Calculated properties

DFT (r2SCAN) gives Sr4FeIrO8 [Cmmm, no. 65] a depth of absorption at 30.4 nm by TDDFT of 15.2 nm, a depth of absorption at 58.4 nm by TDDFT of 8.9 nm, a reflectance at 30.4 nm by TDDFT of 1.88 % and a reflectance at 58.4 nm by TDDFT of 6.1 %.

DFT (r2SCAN) gives VRh4Pt4 [I4/mmm, no. 139] a depth of absorption at 30.4 nm by TDDFT of 10.8 nm, a depth of absorption at 58.4 nm by TDDFT of 4.1 nm, a reflectance at 30.4 nm by TDDFT of 2.21 % and a reflectance at 58.4 nm by TDDFT of 23.5 %.